compound, space group, functional, result
AlVO4, I-4, r2SCAN+U, volume of the conventional unit cell (Z = 2) 243.0 Å³; volume per atom 20.25 Å³
SrCaO4, C2, DFT (r2SCAN), volume of the conventional unit cell (12 atoms) 166.2 Å³